Calculated properties

r²SCAN+rVV10 predicts that a-Se-Te-As-Ge (27 at.% Te, 14 at.% As and 11 at.% Ge, balance Se) (remark: a learned potential made the glass) has a phonon entropy at 300 K of 5.35 k_B per atom and a zero-point energy of 24.0 meV per atom.